Computed values

Li₂Sn₂Te₃ [R3̄m, rhombohedral], element: Sn
functional: a learned potential, harmonic, at constant volume, without any electrons' part, on a structure that the potential relaxed and DFT didn't
constant-volume heat capacity C_V at 298 K (MLIP, harmonic approximation): 165.9 J/(mol K)

Ti₃Si [Pm3̄m, cubic]
functional: r²SCAN
energy above the hull (EAH): 97 meV atom⁻¹
cohesive energy: 5.12 eV/atom
density of states at the Fermi energy: 0.84 per eV per atom
band value of the electronic specific heat coefficient: 7.96 mJ/(mol K²)
crystallographic density D_x: 4.59 g/cc